{"compound": "Ag3Ca2Ga4Sn", "space_group": "P-4m2", "method": "r²SCAN", "real part of the dielectric function at 633 nm": -1.8, "imaginary permittivity ε″ at 633 nm": 16}
{"compound": "CaMn2I6", "space_group": "C2/m", "method": "LDA", "total spin moment per cell [μB]": 30, "largest atomic spin magnetic moment [μB]": 4.455}
{"compound": "CdZnSb4", "space_group": "P41", "system": "temperature: 300", "method": "Boltzmann equation in r²SCAN", "isotropic average of the lattice thermal conductivity tensor at 300 K (Boltzmann transport, r2SCAN meta-GGA) [W m⁻¹ K⁻¹]": 4.06, "r2SCAN BTE phonon thermal conductivity κph in the direction of poorest heat conduction at 300 K [W m⁻¹ K⁻¹]": 3.51, "lattice thermal conductivity anisotropy ratio κ_max/κ_min at 300 K (BTE, r2SCAN)": 1.23, "average relative linewidth ⟨Γ/ω⟩ at 300 K from the r2SCAN phonon Boltzmann equation [%]": 1.35, "proportion of κL due to wave-like phonon tunnelling at 300 K (Boltzmann equation, r2SCAN) [%]": 2.18}
{"compound": "Ag3AlBa2", "space_group": "Fmmm", "method": "r²SCAN", "average Ba Bader charge [e]": 1.25, "average Ag Bader charge [e]": -0.91, "average Al Bader charge [e]": 0.22}